{"compound": "BaSnSiSe4", "space_group": "P21/m", "system": "(100) face, outermost layer 2 Se, subsurface Si", "method": "r²SCAN+rVV10", "tensile surface stress τ averaged over in-plane directions [N/m]": 0.1}
{"compound": "crystalline Ta3NbN4/a-ZrO2, interfacial oxygen 4.5 nm⁻²", "method": "r²SCAN", "remark": "a learned potential made the glass", "work function Φ of the detached electrode [eV]": 6.398}
{"compound": "Ca4PbTe5", "space_group": "I4/mmm", "method": "PBEsol", "ΔE_f [eV/atom]": -1.4}
{"compound": "AgTaPt2", "space_group": "Pmm2", "method": "PET-OMAD-S (machine-learned potential)", "lowest Γ-point phonon frequency excluding acoustic modes (imaginary reported as negative) [1/cm]": 65.63}
{"compound": "CuInTeS", "space_group": "Cc", "system": "(010) face, outermost layer Cu, subsurface S, from the bulk band edges", "method": "r²SCAN+rVV10", "E_vac − E_CBM [eV]": 4.7}
{"compound": "Bi2ZnS4", "space_group": "Fd-3m", "method": "r²SCAN+rVV10", "m_e* (DOS) [m_0]": 0.17, "CB effective density of states at 300 K [per cm³]": 1.7e+18, "spacing of the two lowest CBs [eV]": 1.66, "valence-band hole effective mass [m_0]": 0.86, "hole DOS effective mass [m_0]": 3.8, "effective density of states at the valence band edge at 300 K [per cm³]": 1.8e+20}
{"compound": "GeAs4Se8", "space_group": "F-43m", "system": "electrons", "method": "r²SCAN + SOC", "remark": "The undoped crystal's own electrons and holes change the coefficient by 10 μV/K or more up to 10¹⁸ per cm³ at 600 K and up to 10¹⁹ at 900 K, and the second set's often at heavier doping and lower temperature too. Those values hang on the gap, and on giving electrons and holes the same relaxation time. r2SCAN usually makes a gap too narrow. HSE06 gives these bands a gap of 0.85 eV", "absolute Seebeck coefficient S(T = 900 K) at doping level N = 1e+18 cm⁻³ [μV/K]": -194, "absolute Seebeck coefficient S(T = 900 K) at doping level N = 1e+19 cm⁻³ [μV/K]": -299, "absolute Seebeck coefficient S(T = 900 K) at doping level N = 1e+20 cm⁻³ [μV/K]": -193, "absolute Seebeck coefficient S(T = 900 K) at doping level N = 1e+21 cm⁻³ [μV/K]": -56}
{"compound": "amorphous Ge21As46Se33 (at.%)", "method": "r²SCAN+rVV10", "remark": "a learned potential made the glass", "material density [g cm⁻³]": 4.57}
{"compound": "Cs2Tl2ZnF6", "space_group": "C2/m", "method": "r²SCAN", "energy above the hull (EAH) [meV per atom]": 78, "E_coh per atom [eV/atom]": 3.53, "D_calc [g cm⁻³]": 5.52, "heat of formation with spin-orbit effects included [eV/atom]": -2.383}
{"compound": "Sr6ZnIn5", "space_group": "Cmmm", "method": "r²SCAN", "volume-specific absorption cross-section σ_abs/V of a small sphere in H₂O (400–700 nm) [μm²/μm³]": 29, "volume-specific absorption cross-section σ_abs/V of a small sphere in H₂O (700–1350 nm) [μm²/μm³]": 7.1}
{"compound": "4H-SiC", "space_group": "P63mc", "system": "substitutional Mo on the C site, 2b site (1/3, 2/3, 0.44)", "method": "r²SCAN with HSE06 band edges", "remark": "further charges may be stable", "ZPL position for hole capture by a center of charge 0 [eV]": 1.81, "relaxation energy for hole capture in charge state 0 [eV]": 0.26, "average phonon energy for hole capture in charge state 0 [meV]": 79, "lower bound on the HR factor for hole capture at charge 0": 3.3, "classical energy barrier for hole capture by multiphonon emission at charge 0 [eV]": 2.32, "PL peak position for radiative hole capture by the 0 charge state [eV]": 1.55}
{"compound": "La2RuZn", "space_group": "Amm2", "method": "r²SCAN", "partial DOS of La 5d states at E_F per eV and La atom": 0.86, "partial DOS of La 4f states at E_F per eV and La atom": 0.080, "partial DOS of Ru 4d states at E_F per eV and Ru atom": 0.47, "partial DOS of Zn 3d states at E_F per eV and Zn atom": 0.013}
{"compound": "Ca3Al2P4", "space_group": "C2/c", "system": "substitutional Zn on the Al site, site fraction 1/8", "method": "r²SCAN", "length of lattice vector a [Å]": 12.67, "unit-cell parameter b [Å]": 9.835, "lattice parameter c [Å]": 6.412, "average distance from the dopant site to its 4 nearest neighbors [Å]": 2.422, "relative variation of the volume per atom [%]": -0.309}
{"compound": "SrHgPb", "space_group": "P63mc", "method": "r²SCAN", "Hg–Pb nearest-neighbor distance [Å]": 3.01, "Sr–Hg nearest-neighbor distance [Å]": 3.33}
{"compound": "β-Ga2O3", "system": "Al–Fe complex (Al_Ga–Fe_Ga)", "method": "PBE0", "E(+/0) - E_VBM [eV]": 1.01, "E(0/-) - E_VBM [eV]": 4.15}
{"compound": "Y3ZrPd12", "space_group": "P4/mmm", "method": "Meep, on r²SCAN", "extinction ratio of the wire grid at 248 nm [dB]": 27.4, "wire-grid polarizer transmittance at 248 nm [%]": 50}